| formula | symmetry | functional | result |
|---|---|---|---|
| MgZn2O3 | Imm2, orthorhombic | r2SCAN | Mg-site Vzz -0.21 ×10²¹ V/m²; quadrupole asymmetry parameter for magnesium 0.55; Mg quadrupolar coupling constant CQ (absolute value) 0.993 MHz; maximum magnesium nuclear quadrupole resonance (NQR) frequency 0.283 MHz; Zn-site Vzz -0.24 ×10²¹ V/m²; quadrupole asymmetry parameter for zinc 0.22 |
| CaNiBN | P4/nmm, tetragonal | r2SCAN | Ca-site Vzz 1.50 ×10²¹ V/m²; quadrupole asymmetry parameter for calcium 0.00; Ca quadrupolar coupling constant CQ (absolute value) 1.47 MHz; maximum calcium nuclear quadrupole resonance (NQR) frequency 0.316 MHz; Ni-site Vzz 4.13 ×10²¹ V/m²; quadrupole asymmetry parameter for nickel 0.00 |
| IrBiP | P21/c | r2SCAN | Bi-site Vzz 20.5 ×10²¹ V/m²; quadrupole asymmetry parameter for bismuth 0.81; Bi quadrupolar coupling constant CQ (absolute value) 209 MHz; maximum bismuth nuclear quadrupole resonance (NQR) frequency 32.9 MHz; P-site Vzz -4.47 ×10²¹ V/m²; quadrupole asymmetry parameter for phosphorus 0.27 |
| Ni2Pd4P3 | Amm2, orthorhombic | r2SCAN | Ni-site Vzz -1.22 ×10²¹ V/m²; quadrupole asymmetry parameter for nickel 0.19; Ni quadrupolar coupling constant CQ (absolute value) 4.78 MHz; maximum nickel nuclear quadrupole resonance (NQR) frequency 2.41 MHz |